DFT results

| Formula | Space group | System | Theory | Mean fractional phonon linewidth at room temperature from r²SCAN Boltzmann transport calculations [%] |
|---|---|---|---|---|
| CsHgSbTe3 | P21/m | temperature: 300 | Boltzmann equation in r2SCAN | 10.90 |